K2RhO2 (Immm)
functional: r2SCAN+rVV10
remark: the magnetic order is undecided
total magnetic moment: 1.0 μB/formula unit

EuAg7Mn7InF48 (P1)
functional: r2SCAN+U
remark: the magnetic order is undecided
net moment per formula unit: 20.00 μB

Ta2VB6 (P6/mmm)
functional: DFT (r2SCAN)
total magnetic moment: 1.23 μB/formula unit

Mn2GeSiAs4 (I-4)
functional: DFT (r2SCAN)
remark: not the ground state
net magnetic moment: 9.97 μB/formula unit

K2PbNiAs2 (Cmce)
functional: DFT (PBE)
net magnetic moment: 0.00 μB per formula unit

BaFe2O4 (P6_322)
functional: DFT (PBE)
net moment: 0.00 μB/formula unit

LiTl2CuSe4 (I-4)
functional: hybrid DFT (HSE06)
magnetic moment: 0.00 μB/formula unit

PtNi2Al (I-4m2)
functional: DFT (PBEsol)
magnetic moment: 0.29 μB/formula unit

CaCu3Ru4O12 (Im-3)
functional: DFT (r2SCAN)
total magnetic moment per formula unit: 5.0 μB

FeNi4Zn3 (P4/mmm)
functional: DFT (r2SCAN)
remark: the magnetic order is undecided
magnetic moment: 0.00 μB per formula unit

Be6SnTe8 (P-42m)
functional: r2SCAN+rVV10
total magnetic moment per formula unit: 0.00 μB

PtIn7V7O28(SO4) (P1)
functional: r2SCANh
magnetic moment: 0.00 μB per formula unit

half-Heusler NiZnSb
functional: DFT (PBE)
magnetic moment: 0.00 μB/formula unit

Mg4O3(OH)2 (P-3m1)
functional: vdW-DF3-opt2
magnetic moment: 0.00 μB/formula unit

La4Bi2N (P2_1/m)
functional: r2SCAN+rVV10
net moment: 0.53 μB/formula unit

Li2BeTeBr2 (P3m1)
functional: DFT (r2SCAN)
magnetic moment per formula unit: 0.00 μB